AgGa5Te8 in #111 was studied in PET-OMat-S (machine-learned potential), where its shear modulus (VRH average) equals 14.94 GPa, its VRH-averaged elastic modulus E equals 37.74 GPa, its c11 equals 41.11 GPa, its c12 equals 23.83 GPa, its c13 equals 17.64 GPa and its c33 equals 39.19 GPa.
Within HSE06+SOC, holes in α-Mg2GeO4 is found to have a peak thermoelectric power factor per relaxation time at 300 K of 15 ×10¹⁰ W/(m K² s) and a peak thermoelectric power factor per relaxation time at 600 K of 26 ×10¹⁰ W/(m K² s).
Within r2SCAN+U, LiCoPO4 in #15 is found to have a Weiss temperature θW of -18 K. In experiments on LiCoPO4 (Pnma), the Curie-Weiss temperature is -90 K.
Within r²SCAN, La2Rh3ZnSb4 in #115 is found to have a density of states at the Fermi level with spin-orbit coupling of 0.44 per eV per atom.
A native oxygen interstitial in Sc3GaO6 in #148 was studied in r2SCAN with HSE06 band edges (remark: further charges may be stable), where its number of unpaired electrons per defect of charge +1 equals 1, its number of unpaired electrons per defect of charge 0 equals 0.00 and its number of unpaired electrons per defect of charge -2 equals 0.00.
Within DD-r2SCANH, CIN in #59 is found to have a calculated Eg (direct) of 7.147 eV.
Within r²SCAN, CsKPdC2 in C2/m (temperature: 300) is found to have a largest principal value of the r2SCAN BTE lattice thermal conductivity tensor at 300 K of 9.79 W m⁻¹ K⁻¹, a Tr(κL)/3 of the isotopically pure material at 300 K (BTE, r2SCAN functional) of 3.93 W m⁻¹ K⁻¹, a four-phonon (4ph) share of scattering among the phonons responsible for heat transport at 300 K from the Peierls–Boltzmann equation in r2SCAN of 22.3 %, a phonon mean free path at which the normalized cumulative κL reaches 0.5 (BTE with r2SCAN, T = 300 K) of 10.6 nm, a r2SCAN-BTE κl ∥ a at 300 K of 0.98 W m⁻¹ K⁻¹ and a lattice thermal conductivity along the b axis at 300 K (BTE, r2SCAN) of 0.92 W m⁻¹ K⁻¹.
Within r2SCAN+rVV10, orthorhombic Sr2Si in #62 is found to have a volumetric mass density of 3.42 g/cm³, an energy relative to the most stable decomposition products of -37 meV atom⁻¹ and an energy of cohesion of 3.38 eV/atom.